First-principles data

cubic MoNb in No. 227 by r²SCAN -> average linear CTE at 300 K 5.718 10⁻⁶/K, thermodynamic Grüneisen parameter γ_th at 300 K 1.652, molar heat capacity at constant pressure and 300 K 47.74 J/(mol K), S(298.15 K) 58.90 J/(mol K)
orthorhombic LiMg3Zn in No. 63 by r2SCAN, harmonic -> band-edge frequency ratio f_upper/f_lower of the first phononic bandgap calculated with r2SCAN (1 if no gap exists) 1.3, zero-point energy (r2SCAN) 37.3 meV atom⁻¹, r2SCAN phonon entropy S_ph(298 K) 148.5 J/(mol K)
theta-Al2O3 in C2/m by r²SCAN -> vibrational entropy at 50 K 1.0 J/(mol K), vibrational entropy at 100 K 6.5 J/(mol K), vibrational entropy at 200 K 29.5 J/(mol K), vibrational entropy at 298 K 56.0 J/(mol K), vibrational entropy at 600 K 123.0 J/(mol K), vibrational entropy at 1000 K 181.5 J/(mol K) [experiment: Al2O3 (α (corundum), R-3c): standard entropy = 50.99 J/(mol K) (298 K)]
monoclinic La3Pt4Ga7 in No. 12 by r²SCAN -> E_hull 62 meV atom⁻¹, E_coh per atom 4.84 eV per atom, N(E_F) 0.50 per eV per atom, γ_band 16.5 mJ/(mol K²), mass density 10.15 g/cm3, formation enthalpy with spin-orbit coupling -0.943 eV per atom
cherepanovite (RhAs) by r²SCAN -> C_p(300 K) 49.0 J/(mol K), specific heat (300 K) 0.275 kJ/(kg K), C_el 0.6 J/(mol K)
Rh5NiAl4 in P4/mmm, (110) surface, 4.2 Å film by PBEsol+DMFT -> Sommerfeld constant 27.91 mJ/(mol K²)
CaFe2O4-type BaDy2O4 by r²SCAN -> heat capacity at constant volume (50 K) 32.9 J/(mol K), heat capacity at constant volume (100 K) 75.6 J/(mol K), heat capacity at constant volume (200 K) 127.4 J/(mol K), heat capacity at constant volume (298 K) 149.1 J/(mol K), heat capacity at constant volume (600 K) 167.3 J/(mol K), heat capacity at constant volume (1000 K) 172.2 J/(mol K)
hexagonal BI3 in No. 176 by r2SCAN+rVV10 -> heat capacity at constant volume (50 K) 54.8 J/(mol K), heat capacity at constant volume (100 K) 69.2 J/(mol K), heat capacity at constant volume (200 K) 80.8 J/(mol K), heat capacity at constant volume (298 K) 87.6 J/(mol K), heat capacity at constant volume (600 K) 95.6 J/(mol K), heat capacity at constant volume (1000 K) 98.4 J/(mol K)
B1 TiC by r2SCAN, harmonic -> band-edge frequency ratio f_upper/f_lower of the first phononic bandgap calculated with r2SCAN (1 if no gap exists) 1.1, zero-point energy (r2SCAN) 83.7 meV atom⁻¹, r2SCAN phonon entropy S_ph(298 K) 24.6 J/(mol K), C_V per unit volume at 298 K (r²SCAN, harmonic) 2.776 MJ/(m³·K) [experiment: standard entropy = 24.2 J/(mol K) (298.15 K)]
Ag3OsBr9 in Cc by r2SCAN+rVV10 -> E_hull 44 meV atom⁻¹, E_coh per atom 2.69 eV per atom, N(E_F) 0.38 per eV per atom, γ_band 11.6 mJ/(mol K²), mass density 5.54 g/cm3, formation enthalpy with spin-orbit coupling -0.269 eV per atom
tetragonal Cr2Pd9Zn in No. 123 by r²SCAN -> E_hull 11 meV atom⁻¹, E_coh per atom 4.00 eV per atom, N(E_F) 1.18 per eV per atom, γ_band 33.5 mJ/(mol K²), mass density 10.64 g/cm3
tetragonal KN3 in I4/mcm by r²SCAN -> heat capacity at constant volume (50 K) 24.0 J/(mol K), heat capacity at constant volume (100 K) 48.8 J/(mol K), heat capacity at constant volume (200 K) 64.4 J/(mol K), heat capacity at constant volume (298 K) 72.0 J/(mol K), heat capacity at constant volume (600 K) 84.4 J/(mol K), heat capacity at constant volume (1000 K) 91.6 J/(mol K)
rhombohedral YMg2Pd4In in No. 166 by r²SCAN -> E_hull 58 meV atom⁻¹, E_coh per atom 4.03 eV per atom, N(E_F) 0.38 per eV per atom, γ_band 7.20 mJ/(mol K²), mass density 7.95 g/cm3
CuAu-ordered CuAlSe2 in No. 115 by r2SCAN+rVV10 -> heat capacity at constant volume (50 K) 34.0 J/(mol K), heat capacity at constant volume (100 K) 62.4 J/(mol K), heat capacity at constant volume (200 K) 85.6 J/(mol K), heat capacity at constant volume (298 K) 92.8 J/(mol K), heat capacity at constant volume (600 K) 98.0 J/(mol K), heat capacity at constant volume (1000 K) 99.2 J/(mol K)
Ca2Pd3Si in R-3m by r²SCAN -> E_hull 0.0 meV atom⁻¹, E_coh per atom 4.35 eV per atom, N(E_F) 0.24 per eV per atom, γ_band 3.36 mJ/(mol K²), mass density 6.51 g/cm3
hexagonal ZrMn6Ge5Sb in No. 187 by r²SCAN -> E_hull 66 meV atom⁻¹, E_coh per atom 3.85 eV per atom, N(E_F) 0.35 per eV per atom, γ_band 10.5 mJ/(mol K²), mass density 7.82 g/cm3, formation enthalpy with spin-orbit coupling -0.233 eV per atom
tetragonal Sc3Mg2Ru in No. 123 by r²SCAN -> E_hull 0.0 meV atom⁻¹, E_coh per atom 3.93 eV per atom, N(E_F) 0.40 per eV per atom, γ_band 5.70 mJ/(mol K²), mass density 3.71 g/cm3
MnTe2O5 in P42/nbc by r2SCAN+U -> vibrational entropy at 50 K 21.6 J/(mol K), vibrational entropy at 100 K 60.0 J/(mol K), vibrational entropy at 200 K 131.2 J/(mol K), vibrational entropy at 298 K 188.8 J/(mol K), vibrational entropy at 600 K 310.4 J/(mol K), vibrational entropy at 1000 K 408.0 J/(mol K)
tetragonal Ti5Fe in No. 123 by PBEsol+DMFT -> Sommerfeld constant 20.970 mJ/(mol K²)
In2SnO5 in Cmcm by r²SCAN -> vibrational entropy at 50 K 11.2 J/(mol K), vibrational entropy at 100 K 43.2 J/(mol K), vibrational entropy at 200 K 110.4 J/(mol K), vibrational entropy at 298 K 166.4 J/(mol K), vibrational entropy at 600 K 287.2 J/(mol K), vibrational entropy at 1000 K 384.8 J/(mol K)
orthorhombic TaVNiPt in No. 47 by r²SCAN -> E_hull 71 meV atom⁻¹, E_coh per atom 6.18 eV per atom, N(E_F) 0.68 per eV per atom, γ_band 6.36 mJ/(mol K²), mass density 14.42 g/cm3, formation enthalpy with spin-orbit coupling -0.445 eV per atom
TiRh3 in Pm-3m by PBEsol+DMFT -> Sommerfeld constant 9.352 mJ/(mol K²) [experiment: Sommerfeld coefficient = 11.4 mJ/(mol K²) (low-temperature specific heat)]
NbSi2 in Cmcm, -1.2% biaxial strain in the (001) plane by PBEsol+DMFT -> Sommerfeld constant 3.165 mJ/(mol K²) [experiment: unstrained NbSi2 (P6222): Sommerfeld coefficient = 3.45 mJ/(mol K²) (low-temperature specific heat)]
orthorhombic CuZnRhO4 in No. 74 by r²SCAN -> vibrational entropy at 50 K 5.6 J/(mol K), vibrational entropy at 100 K 25.9 J/(mol K), vibrational entropy at 200 K 77.7 J/(mol K), vibrational entropy at 298 K 125.3 J/(mol K), vibrational entropy at 600 K 230.3 J/(mol K), vibrational entropy at 1000 K 315.7 J/(mol K)
Pd4Au3Al in I4/mmm, on the lattice of Pd4Zn3Al by PBEsol+DMFT -> Sommerfeld constant 3.800 mJ/(mol K²)
LaRh2Ga3 in Cmcm by r²SCAN -> E_hull 12 meV atom⁻¹, E_coh per atom 4.72 eV per atom, N(E_F) 0.48 per eV per atom, γ_band 6.72 mJ/(mol K²), mass density 8.42 g/cm3
tetragonal Co2Fe in No. 140 by PBEsol+DMFT -> Sommerfeld constant 72.30 mJ/(mol K²)
YAu in Cmcm by r²SCAN -> vibrational entropy at 50 K 15.2 J/(mol K), vibrational entropy at 100 K 39.2 J/(mol K), vibrational entropy at 200 K 70.2 J/(mol K), vibrational entropy at 298 K 89.4 J/(mol K), vibrational entropy at 600 K 124.0 J/(mol K), vibrational entropy at 1000 K 149.4 J/(mol K)
NiAs-type RhBi in P63/mmc by PET-OMAD-S (machine-learned potential) -> S(298.15 K) 85.28 J/(mol K)
hexagonal Be5Hf in No. 191 by r²SCAN -> softest optical mode frequency at q = 0 (negative if unstable) 251.6 cm⁻¹, average linear CTE at 300 K 8.250 10⁻⁶/K, thermodynamic Grüneisen parameter γ_th at 300 K 1.209, molar heat capacity at constant pressure and 300 K 102.00 J/(mol K), S(298.15 K) 82.56 J/(mol K)
orthorhombic Co4Ni in No. 71, -0.8% biaxial strain in the (100) plane by PBEsol+DMFT -> Sommerfeld constant 73.80 mJ/(mol K²)
MgHgS2 in Pna21 by r²SCAN -> heat capacity at constant volume (50 K) 30.8 J/(mol K), heat capacity at constant volume (100 K) 54.8 J/(mol K), heat capacity at constant volume (200 K) 81.6 J/(mol K), heat capacity at constant volume (298 K) 90.8 J/(mol K), heat capacity at constant volume (600 K) 97.2 J/(mol K), heat capacity at constant volume (1000 K) 98.8 J/(mol K)